{"formula": "orthorhombic Mn5Pd", "sg": "Pmmm", "xc": "SevenNet-l3i5 (machine-learned potential)", "volume [Å³ per atom]": 12.2}
{"formula": "orthorhombic Pu2NCl3", "sg": "Iba2", "xc": "r2SCAN+U", "energy above hull [meV/atom]": 0.0, "density [g/cm³]": 7.14}
{"formula": "F-43m BAs(110) on P-3m1 BaMg2Bi2(0001)", "xc": "r2SCAN+rVV10 with HSE06 band edges", "conduction offset (film less substrate) [eV]": 0.67}
{"formula": "Sr6Pt11Sn12", "sg": "Ibam", "xc": "DFT-r2SCAN", "mean Bader charge (Sr) [e]": 1.44, "mean Bader charge (Pt) [e]": -1.30, "mean Bader charge (Sn) [e]": 0.47}